DFT results

AgInBi (No. 216) by r²SCAN => unit cell volume (Z = 4) 322.6 Å³
Pr₃NS₃ (No. 62) by r²SCAN => conventional cell volume (Z = 4) 667.2 Å³, volume per atom 23.83 Å³
Ta3SiGe4 (P-43m) by PET-MAD-S 1.6 (machine-learned potential) => unit cell volume 192.3 Å³, number of formula units Z 1
Sr4PBiS (I4mm) by HSE06 => unit-cell volume (Z = 2) 494.0 Å³, volume per atom 35.29 Å³
Y₂MnZrS₆ (No. 146) by HSE06 => unit cell volume (hexagonal axes) 688.9 Å³, number of atoms in the cell 30
Hf₃ZrO₈ (No. 65) by optB88-vdW => unit cell volume 258.8 Å³, number of formula units Z 2, volume per atom 10.78 Å³
Ba₂AsTaO₆ (No. 225) by r²SCAN => cell volume V (40 atoms) 570.9 Å³
senarmontite (Sb₂O₃) by rev-vdW-DF2 => volume of the conventional unit cell (80 atoms) 1399 Å³
Ca₂HgZnS₄ (No. 160) by PET-MAD-S 1.6+D3(BJ) (machine-learned potential) => volume of the conventional unit cell (hexagonal axes) 631.2 Å³, number of formula units Z 3
Cr₂C (No. 70) by PET-OMat-S (machine-learned potential) => unit cell volume (48 atoms) 428.3 Å³, volume per atom 8.923 Å³
LiAg₂TlSe₂ (No. 164) by r²SCAN => volume of the conventional unit cell (Z = 1) 137.7 Å³
MoNiP (P-62m) by r²SCAN => cell volume V 109.2 Å³, number of atoms in the cell 9, volume per atom 12.13 Å³
Ba₃Cu₂P₄ (No. 12) by PBEsol => unit cell volume 398.2 Å³, number of formula units Z 2, volume per atom 22.12 Å³
Y2Be3B6O15 (Cc) by r2SCAN+rVV10 => unit cell volume 834.1 Å³, number of atoms in the cell 104
Mg₂ZrIn (No. 123) by HSE06 => conventional cell volume (4 atoms) 89.42 Å³
PdSiSe (No. 29) by r²SCAN => cell volume V 214.6 Å³, number of formula units Z 4, volume per atom 17.88 Å³
Nd₂Pd₃Sb₄ (No. 54) by r2SCAN+rVV10 => unit cell volume 825.8 Å³, number of atoms in the cell 36
Cd₂Zn₅S₅Te₂ (No. 160) by PBEsol => cell volume (hexagonal axes, 42 atoms) 972.7 Å³
ScCoZn (Pnma) by r²SCAN => volume of the unit cell (12 atoms) 185.4 Å³, volume per atom 15.45 Å³
CuAlTe2 (I-42d) by SOGGA => unit cell volume (16 atoms) 425.5 Å³, volume per atom 26.59 Å³
antifluorite Cu2Se (Fm-3m) by SevenNet-l3i5 (machine-learned potential) => volume of the conventional unit cell (Z = 4) 196.2 Å³
Hf2Ge3Se (Cmcm) by r2SCAN+rVV10 => unit-cell volume (Z = 4) 435.1 Å³
Zr₂N₂Se (No. 194) by r²SCAN => volume of the conventional unit cell 153.2 Å³, number of atoms in the cell 10, volume per atom 15.32 Å³
CaCeO₂Te (No. 107) by r²SCAN => volume of the conventional unit cell 199.5 Å³, number of atoms in the cell 10, volume per atom 19.95 Å³